DFT results

Within DFT (r2SCAN), Hf3VMn8 (P3m1) is found to have a Fermi-level DOS projected onto Hf 5d orbitals (per eV per Hf atom) of 0.42, a Fermi-level DOS projected onto V 3d orbitals (per eV per V atom) of 0.54 and a Fermi-level DOS projected onto Mn 3d orbitals (per eV per Mn atom) of 0.32.

Within DFT (r2SCAN), HfCu₃Si₂ (C2/m) is found to have a Fermi-level DOS projected onto Hf 5d orbitals (per eV per Hf atom) of 0.57, a Fermi-level DOS projected onto Cu 3d orbitals (per eV per Cu atom) of 0.074 and a Fermi-level DOS projected onto Si 3p orbitals (per eV per Si atom) of 0.20.

Sc₂Ni₃Cu (P6₃/mmc) was studied in DFT (r2SCAN), where its Fermi-level DOS projected onto Sc 3d orbitals (per eV per Sc atom) equals 0.48, its Fermi-level DOS projected onto Ni 3d orbitals (per eV per Ni atom) equals 0.36 and its Fermi-level DOS projected onto Cu 3d orbitals (per eV per Cu atom) equals 0.12.

Y₂Co₂Ag (P4/mbm) was studied in DFT (r2SCAN), where its Fermi-level DOS projected onto Y 4d orbitals (per eV per Y atom) equals 0.55, its Fermi-level DOS projected onto Co 3d orbitals (per eV per Co atom) equals 0.72 and its Fermi-level DOS projected onto Ag 4d orbitals (per eV per Ag atom) equals 0.039.

TiTa₃Ir₄ (P4/mmm) was studied in DFT (r2SCAN), where its Fermi-level DOS projected onto Ti 3d orbitals (per eV per Ti atom) equals 0.95, its Fermi-level DOS projected onto Ta 5d orbitals (per eV per Ta atom) equals 0.83 and its Fermi-level DOS projected onto Ir 5d orbitals (per eV per Ir atom) equals 0.33.

La3Pd4Cu2 (C2/m) was studied in DFT (r2SCAN), where its Fermi-level DOS projected onto La 5d orbitals (per eV per La atom) equals 0.56, its Fermi-level DOS projected onto La 4f orbitals (per eV per La atom) equals 0.046, its Fermi-level DOS projected onto Pd 4d orbitals (per eV per Pd atom) equals 0.13 and its Fermi-level DOS projected onto Cu 3d orbitals (per eV per Cu atom) equals 0.082.

Within r2SCAN+rVV10, Sn6SbTe3S2 (C2/m) is found to have a Fermi-level DOS projected onto Sn 5s orbitals (per eV per Sn atom) of 0.14, a Fermi-level DOS projected onto Sn 5p orbitals (per eV per Sn atom) of 0.16, a Fermi-level DOS projected onto Sb 5s orbitals (per eV per Sb atom) of 0.021, a Fermi-level DOS projected onto Sb 5p orbitals (per eV per Sb atom) of 0.67, a Fermi-level DOS projected onto Te 5s orbitals (per eV per Te atom) of 0.021 and a Fermi-level DOS projected onto Te 5p orbitals (per eV per Te atom) of 0.29.

La₃Pd₄Ge₂Si₂ (Immm) was studied in DFT (r2SCAN), where its Fermi-level DOS projected onto La 5d orbitals (per eV per La atom) equals 0.91, its Fermi-level DOS projected onto La 4f orbitals (per eV per La atom) equals 0.089, its Fermi-level DOS projected onto Pd 4d orbitals (per eV per Pd atom) equals 0.31, its Fermi-level DOS projected onto Ge 4s orbitals (per eV per Ge atom) equals 0.032, its Fermi-level DOS projected onto Ge 4p orbitals (per eV per Ge atom) equals 0.62 and its Fermi-level DOS projected onto Si 3p orbitals (per eV per Si atom) equals 0.59.

Within DFT (r2SCAN), Sc3NiIr2 (Cmmm) is found to have a Fermi-level DOS projected onto Sc 3d orbitals (per eV per Sc atom) of 0.28, a Fermi-level DOS projected onto Ni 3d orbitals (per eV per Ni atom) of 0.61 and a Fermi-level DOS projected onto Ir 5d orbitals (per eV per Ir atom) of 0.23.

Within DFT (r2SCAN), Ni₆Zn₅In (Immm) is found to have a Fermi-level DOS projected onto Ni 3d orbitals (per eV per Ni atom) of 0.34, a Fermi-level DOS projected onto Zn 3d orbitals (per eV per Zn atom) of 0.010, a Fermi-level DOS projected onto In 5s orbitals (per eV per In atom) of 0.048 and a Fermi-level DOS projected onto In 5p orbitals (per eV per In atom) of 0.35.

Within DFT (r2SCAN), NiCu₂Au (Pmmm) is found to have a Fermi-level DOS projected onto Ni 3d orbitals (per eV per Ni atom) of 0.73, a Fermi-level DOS projected onto Cu 3d orbitals (per eV per Cu atom) of 0.14 and a Fermi-level DOS projected onto Au 5d orbitals (per eV per Au atom) of 0.051.

palladium ditelluride (Pa-3) was studied in DFT (r2SCAN), where its Fermi-level DOS projected onto Pd 4d orbitals (per eV per Pd atom) equals 0.32, its Fermi-level DOS projected onto Te 5s orbitals (per eV per Te atom) equals 0.026 and its Fermi-level DOS projected onto Te 5p orbitals (per eV per Te atom) equals 0.42.

Within DFT (r2SCAN), IrPd₂Zn₃Ga₃ (P-62m) is found to have a Fermi-level DOS projected onto Ir 5d orbitals (per eV per Ir atom) of 0.39, a Fermi-level DOS projected onto Pd 4d orbitals (per eV per Pd atom) of 0.16, a Fermi-level DOS projected onto Zn 3d orbitals (per eV per Zn atom) of 0.009, a Fermi-level DOS projected onto Ga 4s orbitals (per eV per Ga atom) of 0.063 and a Fermi-level DOS projected onto Ga 4p orbitals (per eV per Ga atom) of 0.30.

SrYAu2 (P4/mmm) was studied in DFT (r2SCAN), where its Fermi-level DOS projected onto Sr 4d orbitals (per eV per Sr atom) equals 0.84, its Fermi-level DOS projected onto Y 4d orbitals (per eV per Y atom) equals 0.92 and its Fermi-level DOS projected onto Au 5d orbitals (per eV per Au atom) equals 0.085.

Within DFT (r2SCAN), HfRh₅In₄ (P4/mmm) is found to have a Fermi-level DOS projected onto Hf 5d orbitals (per eV per Hf atom) of 0.28, a Fermi-level DOS projected onto Rh 4d orbitals (per eV per Rh atom) of 0.65, a Fermi-level DOS projected onto In 5s orbitals (per eV per In atom) of 0.034 and a Fermi-level DOS projected onto In 5p orbitals (per eV per In atom) of 0.24.

Within DFT (r2SCAN), Sc₅Ag₃ (P4/mmm) is found to have a Fermi-level DOS projected onto Sc 3d orbitals (per eV per Sc atom) of 0.76 and a Fermi-level DOS projected onto Ag 4d orbitals (per eV per Ag atom) of 0.055.

Within DFT (r2SCAN), MgPd₂Zn₂Ga₂ (R-3m) is found to have a Fermi-level DOS projected onto Pd 4d orbitals (per eV per Pd atom) of 0.12, a Fermi-level DOS projected onto Zn 3d orbitals (per eV per Zn atom) of 0.007, a Fermi-level DOS projected onto Ga 4s orbitals (per eV per Ga atom) of 0.075 and a Fermi-level DOS projected onto Ga 4p orbitals (per eV per Ga atom) of 0.39.

Ti6MnCu (I4/mmm) was studied in DFT (r2SCAN), where its Fermi-level DOS projected onto Ti 3d orbitals (per eV per Ti atom) equals 0.89, its Fermi-level DOS projected onto Mn 3d orbitals (per eV per Mn atom) equals 0.31 and its Fermi-level DOS projected onto Cu 3d orbitals (per eV per Cu atom) equals 0.11.

MnCu₇Zn₄ (P-1) was studied in DFT (r2SCAN), where its Fermi-level DOS projected onto Mn 3d orbitals (per eV per Mn atom) equals 0.42, its Fermi-level DOS projected onto Cu 3d orbitals (per eV per Cu atom) equals 0.071 and its Fermi-level DOS projected onto Zn 3d orbitals (per eV per Zn atom) equals 0.007.

Within DFT (r2SCAN), Ni5PtZn2 (Cmmm) is found to have a Fermi-level DOS projected onto Ni 3d orbitals (per eV per Ni atom) of 0.71, a Fermi-level DOS projected onto Pt 5d orbitals (per eV per Pt atom) of 0.32 and a Fermi-level DOS projected onto Zn 3d orbitals (per eV per Zn atom) of 0.021.

Ca₈BiSb₅ (I-4) was studied in r2SCAN+rVV10, where its Fermi-level DOS projected onto Ca 3d orbitals (per eV per Ca atom) equals 0.30, its Fermi-level DOS projected onto Bi 6s orbitals (per eV per Bi atom) equals 0.005, its Fermi-level DOS projected onto Bi 6p orbitals (per eV per Bi atom) equals 1.69, its Fermi-level DOS projected onto Sb 5s orbitals (per eV per Sb atom) equals 0.006 and its Fermi-level DOS projected onto Sb 5p orbitals (per eV per Sb atom) equals 1.06.

Mn₄Pd₇Au (P-1) was studied in DFT (r2SCAN), where its Fermi-level DOS projected onto Mn 3d orbitals (per eV per Mn atom) equals 0.26, its Fermi-level DOS projected onto Pd 4d orbitals (per eV per Pd atom) equals 0.27 and its Fermi-level DOS projected onto Au 5d orbitals (per eV per Au atom) equals 0.14.

LaAu₁₁Al (C2/m) was studied in DFT (r2SCAN), where its Fermi-level DOS projected onto La 5d orbitals (per eV per La atom) equals 0.57, its Fermi-level DOS projected onto La 4f orbitals (per eV per La atom) equals 0.093, its Fermi-level DOS projected onto Au 5d orbitals (per eV per Au atom) equals 0.077 and its Fermi-level DOS projected onto Al 3p orbitals (per eV per Al atom) equals 0.36.

Within DFT (r2SCAN), La₂CoRu₂ (Immm) is found to have a Fermi-level DOS projected onto La 5d orbitals (per eV per La atom) of 0.49, a Fermi-level DOS projected onto La 4f orbitals (per eV per La atom) of 0.053, a Fermi-level DOS projected onto Co 3d orbitals (per eV per Co atom) of 0.98 and a Fermi-level DOS projected onto Ru 4d orbitals (per eV per Ru atom) of 0.60.